First-principles data

compound, symmetry, functional, calculated energy gap [eV]
CaAuSn, Imm2, r2SCAN, 0.00